Computed values

When AgCu2PSe4 in I-42m is calculated with r²SCAN, the conventional cell volume is 348.0 Å³ and the number of formula units Z is 2.
When Mn5Si3-type pentavanadium trisilicide is calculated with r²SCAN, the conventional cell volume is 211.7 Å³ and the number of atoms in the cell is 16.
We ran GGA-PBEsol on Hf2Mn3Ge in P63/mmc and found that its conventional cell volume (Z = 2) is 168.5 Å³.
We ran r²SCAN on NaGdCd10O8S4 in P1 and found that its conventional cell volume is 456.2 Å³ and its number of atoms in the cell is 24.